Computed values

Q: What does r2SCAN give for LiMn3Se4 (I-42m)?
A: The conventional cell volume is 386.9 Å³ and the number of formula units Z is 2.

Task: estimate the r2SCAN result for SiO2 (P6222).
Answer: conventional cell volume (Z = 3) 123.0 Å³

Q: What does SevenNet-l3i5 (machine-learned potential) give for Ga2Al3P3As2 (R3m)?
A: The conventional cell volume (hexagonal axes) is 654.5 Å³ and the number of atoms in the cell is 30.

Task: estimate the r²SCAN+rVV10 result for ZrSO (Pnma).
Answer: conventional cell volume (12 atoms) 196.2 Å³

Q: What does r²SCAN+U give for V(PO4)F (C2/c)?
A: The conventional cell volume (28 atoms) is 324.2 Å³.

Task: estimate the MS-B86bl result for BaNiRhP2 (I-4m2).
Answer: conventional cell volume 193.0 Å³ and number of atoms in the cell 10

Task: estimate the r²SCAN+rVV10 result for CSe2 (Pa-3).
Answer: conventional cell volume 352.2 Å³ and number of atoms in the cell 12

Task: estimate the r2SCAN result for GdYAl (Pnma).
Answer: conventional cell volume 323.5 Å³ and number of formula units Z 4

Q: What does PBEsol give for LiIn3P2Te2 (P-4m2)?
A: The conventional cell volume (8 atoms) is 228.0 Å³ and the volume per atom is 28.50 Å³.

Task: estimate the PBEsol result for RuGa2 (Fddd).
Answer: conventional cell volume (Z = 8) 332.7 Å³ and volume per atom 13.86 Å³

Q: What does r2SCAN give for LaPdSbO6 (P312)?
A: The conventional cell volume is 124.2 Å³ and the number of atoms in the cell is 9.

Q: What does r2SCAN give for VZnC (P3m1)?
A: The conventional cell volume is 67.68 Å³, the number of atoms in the cell is 6 and the volume per atom is 11.28 Å³.

Q: What does SevenNet-0 (machine-learned potential) give for GdLiO2 (R-3m)?
A: The conventional cell volume (hexagonal axes, Z = 3) is 192.5 Å³.

Task: estimate the r2SCAN result for α-Ta5Si3 (I4/mcm).
Answer: conventional cell volume (Z = 4) 505.0 Å³

Q: What does LDA give for TaHf4C2N3 (R-3m)?
A: The conventional cell volume (hexagonal axes, Z = 3) is 337.1 Å³ and the volume per atom is 11.24 Å³.

Task: estimate the MACE-MPA-0 (machine-learned potential) result for Zn2In2O5 (P63/mmc).
Answer: conventional cell volume (Z = 2) 243.3 Å³

Task: estimate the r²SCAN+rVV10 result for Bi3OSe3 (P63/m).
Answer: conventional cell volume (Z = 2) 391.6 Å³ and volume per atom 27.97 Å³

Q: What does r2SCAN give for Eu3Hf3Sb4 (R-3m)?
A: The conventional cell volume (hexagonal axes) is 885.9 Å³, the number of atoms in the cell is 30 and the volume per atom is 29.53 Å³.

Q: What does LAK give for marcasite-type OsP2 (Pnnm)?
A: The conventional cell volume is 90.00 Å³ and the number of formula units Z is 2.

Task: estimate the r2SCAN result for K3In2Cl5 (I4/mmm).
Answer: conventional cell volume (20 atoms) 634.0 Å³

Task: estimate the PBE result for KPb2 (Fd-3m).
Answer: conventional cell volume (24 atoms) 889.0 Å³

Q: What does PBE give for La2Pd4Ga3Al3 (P6/mmm)?
A: The conventional cell volume is 227.5 Å³, the number of atoms in the cell is 12 and the volume per atom is 18.96 Å³.

Q: What does r²SCAN+SOC give for AgSr2LaSe4 (P2/m)?
A: The conventional cell volume is 230.8 Å³ and the number of formula units Z is 1.

Q: What does r2SCAN give for La2O2(O2) (C2/m)?
A: The conventional cell volume (Z = 2) is 186.1 Å³.

Task: estimate the AM05 result for Ta2Nb3CN4 (P3m1).
Answer: conventional cell volume (10 atoms) 108.2 Å³ and volume per atom 10.82 Å³

Task: estimate the LDA result for B1 ZnO.
Answer: conventional cell volume 74.77 Å³, number of formula units Z 4 and volume per atom 9.347 Å³

Q: What does r2SCAN give for Gd4PtHg2Ga (Pmmm)?
A: The conventional cell volume (Z = 1) is 193.8 Å³.

Task: estimate the r2SCAN result for Ca2FeWO6 (Fm-3m).
Answer: conventional cell volume 476.0 Å³ and number of atoms in the cell 40

Task: estimate the r2SCAN result for Be3BN3 (P63/mmc).
Answer: conventional cell volume (14 atoms) 107.1 Å³

Task: estimate the PET-MAD-S 1.6 (machine-learned potential) result for CuSnBi (P63mc).
Answer: conventional cell volume (6 atoms) 146.5 Å³

Task: estimate the HSE06 result for Zn6SiO8 (Cm).
Answer: conventional cell volume 371.1 Å³, number of formula units Z 2 and volume per atom 12.37 Å³

Q: What does r2SCAN give for ScPd4P2 (P42/mnm)?
A: The conventional cell volume (14 atoms) is 216.6 Å³ and the volume per atom is 15.47 Å³.